GaTaSb (space group P4/nmm, No. 129) | r2SCAN | mass per unit volume: 10.79 g/cc | energy relative to competing phases: 105 meV atom⁻¹ | atomisation energy per atom: 4.62 eV/atom | DOS at the Fermi level: 0.38 per eV per atom
Cu3RuSi3 (space group P-3m1, No. 164) | r2SCAN | mass per unit volume: 6.99 g/cc | energy relative to competing phases: 194 meV atom⁻¹ | atomisation energy per atom: 4.66 eV/atom | DOS at the Fermi level: 0.26 per eV per atom
PdF3 (palladium(II) hexafluoropalladate(IV)) (space group P321, No. 150) | r2SCAN | mass per unit volume: 4.77 g/cc
Zr0.68Hf0.16Y0.16O1.92 glass | r2SCAN+rVV10 (remark: a learned potential made the glass) | dens.: 6.11 g/cc
FeNiCuS4 (space group Imma, No. 74) | r2SCAN+rVV10 | mass per unit volume: 4.78 g/cc | atomisation energy per atom: 4.22 eV/atom | DOS at the Fermi level: 0.326 per eV per atom
Nb3Ba4O12 (space group P63mc, No. 186) | r2SCAN | mass per unit volume: 5.99 g/cc
Ba2Ni (space group C2/m) | r2SCAN+rVV10 (remark: elastically unstable) | mass per unit volume: 4.25 g/cc
Bi2O2ICl (space group P4mm, No. 99) | r2SCAN+rVV10 | mass per unit volume: 7.86 g/cc | energy relative to competing phases: 12 meV atom⁻¹ | atomisation energy per atom: 3.55 eV/atom
Zn3V2Hf2 (space group P6/mmm, No. 191) | r2SCAN | mass per unit volume: 9.80 g/cc | atomisation energy per atom: 3.99 eV/atom | DOS at the Fermi level: 0.558 per eV per atom
MnSiO3 (manganese(II) metasilicate) (space group R-3, No. 148) | r2SCAN | mass per unit volume: 4.606 g/cc | nearest-neighbor distance averaged over all atoms: 1.830 Å | cell parameter a: 4.777 Å | length of lattice vector c: 14.34 Å | average Si-site bond length (6 nearest neighbors): 1.795 Å [expt.: MnSiO3 (rhodonite, P-1): density 3.71 g/cm³ (298 K)]
amorphous Hf73Si15Bi12 oxide | r2SCAN+rVV10 (remark: a learned potential made the glass) | mass density ρm: 8.258 g/cc | E-modulus: 123.651 GPa | mean cationic coordination number ⟨CN⟩: 5.936 | bond length (mean): 2.083 Å | ΔE_form: -3.354 eV/atom
Sr12GeAs3N4 (space group Pm) | r2SCAN | mass per unit volume: 4.40 g/cc | energy relative to competing phases: 18 meV atom⁻¹ | atomisation energy per atom: 3.64 eV/atom | DOS at the Fermi level: 0.40 per eV per atom